Within r²SCAN, monoclinic TlCoVS3 (P2_1/m, monoclinic) is found to have an electron effective mass along the a axis of 1.8 m_e, an effective mass of electrons along the crystallographic b axis of 3.6 m_e and an out-of-plane (⊥ ab) electron effective mass m* of 7.3 m_e.

CuPSe3 (P42/mnm) was studied in r²SCAN, where its electron eff. mass (ab plane) equals 1.7 m_e and its me*[001] equals 7.1 m_e.

Within r²SCAN+rVV10, orthorhombic CsAgNpSe3 (Cmcm, orthorhombic) is found to have an electron effective mass along the a axis of 2.8 m_e, a me*[001] of 3.3 m_e and an effective mass of electrons along the crystallographic b axis of 38 m_e.

triclinic C5H8O3S (P-1, triclinic) was studied in r²SCAN+rVV10, where its conduction-band effective mass 26° off the ac-plane normal equals 3.6 m_e, its effective mass of electrons at an angle of 25° to the crystallographic a axis equals 6.7 m_e and its electron m* at 19° relative to the c axis equals 10 m_e.